With r2SCAN+rVV10 with HSE06 band edges, we obtain for Bi(0001)/1L WSi2N4 (remark: this method failed a lab check: a barrier's change between two contacts, against spectra) a barrier height ΦBn of 0.823 eV and a barrier height ΦBp of 1.87 eV.
With r2SCAN+rVV10 with HSE06 band edges, we obtain for NiAl(110) deposited on Sr-terminated SrZrO3(101) a barrier height ΦBn of 1.14 eV.
Calculations on the TaO2(100)/hexagonal GaN(11-20) interface with r2SCAN+rVV10 with HSE06 band edges (remark: this method failed a lab check: a barrier's change between two metals on one substrate) yield a barrier height ΦBn of 0.32 eV and a barrier height ΦBp of 2.88 eV.
With r2SCAN+rVV10 with HSE06 band edges, we obtain for the SrPd2(100)/LiBr(100) interface (remark: this method failed a lab check: a barrier's change between two metals on one substrate) a barrier height ΦBn of 2.23 eV and a barrier height ΦBp of 3.90 eV.
Calculations on P41212 Ti5Si4(001) on Fm-3m CaO(100) with r2SCAN+rVV10 with HSE06 band edges (remark: this method failed a lab check: a barrier's change between two metals on one substrate) yield a barrier height ΦBn of 1.65 eV and a barrier height ΦBp of 3.66 eV.
Calculations on the TiSe(10-10)/monoclinic ZrO2(11-1) interface with r2SCAN+rVV10 with HSE06 band edges (remark: this method failed a lab check: a barrier's change between two metals on one substrate) yield a barrier height ΦBn of 1.24 eV and a barrier height ΦBp of 3.96 eV.
Calculations on Bi(0001)/1L Sb2Te3 with r2SCAN+rVV10 with HSE06 band edges (remark: this method failed a lab check: a barrier's change between two contacts, against spectra) yield a barrier height ΦBn of -0.237 eV and a barrier height ΦBp of 0.971 eV.
Calculations on the 3C-SiC(110)/LaIr5 interface with r2SCAN with HSE06 band edges (remark: this method failed its lab check) yield a barrier height ΦBn of 0.88 eV and a barrier height ΦBp of 1.34 eV.
Calculations on an amorphous Ga2Si2O7/GaN gate stack with r2SCAN with hybrid band edges (remark: a learned potential made the glass; this method failed a lab check: barrier for electrons) yield a conduction band offset (Ga2Si2O7 relative to GaN) of 2.22 eV.
Calculations on Fm-3m Ag(100) on Pm-3m CsHgF3(100) with r2SCAN+rVV10 with HSE06 band edges (remark: this method failed a lab check: a barrier's change between two metals on one substrate) yield a barrier height ΦBn of -0.00523 eV and a barrier height ΦBp of 2.34 eV.
Calculations on the hexagonal Co(0001)/hexagonal BN(0001) interface with r2SCAN+rVV10 with HSE06 band edges (remark: this method failed a lab check: a barrier's change between two metals on one substrate) yield a barrier height ΦBn of 2.41 eV and a barrier height ΦBp of 3.11 eV.
With r2SCAN with HSE06 band edges, we obtain for ScGa on ZnO(000-1) (remark: this method failed its lab check) a barrier height ΦBn of 0.45 eV and a barrier height ΦBp of 2.05 eV.